Computed values

monoclinic Sr3Cd2P4 in C2/m, monoclinic, Si replacing P (8-fold site), sublattice concentration 1/16
functional: HSE06
calculated energy gap between occupied and unoccupied states: 0.000 eV

LiAgCl2 in I-42d, neutral Cl vacancy, 32-atom cell
functional: r²SCAN+D3(BJ)
calculated energy gap between occupied and unoccupied states: 0.531 eV

orthorhombic InGa2AlAs4 in Pmm2, orthorhombic, neutral As vacancy (next to 2 Al and 2 In), 32 atoms per supercell
functional: PBEsol+D3(BJ)
remark: doubtful: the moment doesn't fit the electron count, so bands are partly filled on this k-mesh
calculated energy gap between occupied and unoccupied states: 0.000 eV

rhombohedral Li2TlBiCl6 in R-3, rhombohedral, Mg replacing Li, sublattice concentration 1/6
functional: DD-RSH-CAM
calculated energy gap between occupied and unoccupied states: 2.924 eV
total spin magnetic moment of the cell: 1 μ_B
maximum site-projected spin moment: 0.413 μ_B

cubic aluminum orthovanadate in F-43m, cubic, P replacing O, sublattice concentration 1/16
functional: HSE06
calculated energy gap between occupied and unoccupied states: 2.325 eV
total spin magnetic moment of the cell: 1 μ_B
maximum site-projected spin moment: 0.472 μ_B

tetragonal Pb6CdTe7 in I4/mmm, tetragonal, In replacing Pb (site 2 of 3), sublattice concentration 1/12
functional: HSE06
calculated energy gap between occupied and unoccupied states: 0.000 eV

2H-copper(I) aluminate, Ta replacing Cu, 25% Ta doping
functional: HSE06
remark: doubtful: the moment doesn't fit the electron count, so bands are partly filled on this k-mesh
calculated energy gap between occupied and unoccupied states: 0.000 eV
total spin magnetic moment of the cell: 0.625 μ_B
maximum site-projected spin moment: 0.392 μ_B

rhombohedral Cd4Zn3S4Se3 in R3m, rhombohedral, neutral interstitial Zn, 42 atoms per supercell
functional: HISS
calculated energy gap between occupied and unoccupied states: 1.024 eV

orthorhombic Cd2GeAs4 in Pnma, orthorhombic, Cu replacing Ge, sublattice concentration 1/4
functional: AM05
calculated energy gap between occupied and unoccupied states: 0.000 eV

Hf3Ti2Se8Te2, nanosheet
functional: optPBE-vdW
calculated energy gap between occupied and unoccupied states: 0.000 eV

orthorhombic CaSn3Se4 in Cmmm, orthorhombic, neutral Sn-on-Se antisite defect (next to 1 Ca and 5 Sn), 32 atoms per supercell
functional: HSE06
calculated energy gap between occupied and unoccupied states: 0.000 eV

monoclinic Sn7Ge6Si3 in Pm, monoclinic, Pb replacing Sn (site 1 of 7), sublattice concentration 1/14
functional: PBEsol
calculated energy gap between occupied and unoccupied states: 0.000 eV

triclinic U3H2O10 in P-1, triclinic, F replacing O (site 5 of 5), sublattice concentration 1/20
functional: HSE06
calculated energy gap between occupied and unoccupied states: 2.370 eV
total spin magnetic moment of the cell: 1 μ_B
maximum site-projected spin moment: 1.059 μ_B

triclinic CaAsP2 in P-1, triclinic, neutral Ca vacancy, 32 atoms per supercell
functional: LDA
calculated energy gap between occupied and unoccupied states: 0.000 eV

trigonal MgHgZnS3 in P3m1, trigonal, Ag replacing Hg (site 2 of 2), sublattice concentration 1/6
functional: r²SCAN0
calculated energy gap between occupied and unoccupied states: 0.000 eV

trigonal GeSi10C in P3m1, trigonal
functional: SG4
calculated energy gap between occupied and unoccupied states: 0.000 eV

inverse spinel magnesium orthotitanate in Imma, orthorhombic, P replacing O (next to 3 Mg and 1 Ti), sublattice concentration 1/16
functional: B3LYP
remark: doubtful: the k-mesh, or the interpolation on it, may be too coarse
calculated energy gap between occupied and unoccupied states: 0.000 eV

triclinic Mg2CuTeO6 in P1, triclinic, neutral Mg vacancy (6-fold site), 30 atoms per supercell
functional: PBEsol0
calculated energy gap between occupied and unoccupied states: 1.752 eV
maximum site-projected spin moment: 0.973 μ_B

monoclinic Hg2TeBr3 in P21/c, monoclinic, neutral Li interstitial, 24 atoms per supercell
functional: PBE0
calculated energy gap between occupied and unoccupied states: 1.631 eV
total spin magnetic moment of the cell: 1 μ_B
maximum site-projected spin moment: 0.314 μ_B

GeO, Al substituting for Ge in a sheet, 12.5% Al
functional: r²SCAN
calculated energy gap between occupied and unoccupied states: 1.386 eV

monoclinic MgPb3SnS5 in Cm, monoclinic, In replacing Pb (site 2 of 3), sublattice concentration 1/9
functional: PBEsol
calculated energy gap between occupied and unoccupied states: 0.000 eV

H6Cu3ZnO6Cl2 in P-3m1, neutral O vacancy, 36-atom cell
functional: B3LYP
calculated energy gap between occupied and unoccupied states: 2.218 eV
total spin magnetic moment of the cell: 4 μ_B
maximum site-projected spin moment: 0.744 μ_B

chalcopyrite cadmium germanium arsenide
functional: PBEsol
calculated energy gap between occupied and unoccupied states: 0.000 eV

monoclinic BaLaNiBiO6 in Cm, monoclinic, neutral Bi-on-La antisite defect, 40 atoms per supercell
functional: PBEsol
calculated energy gap between occupied and unoccupied states: 0.000 eV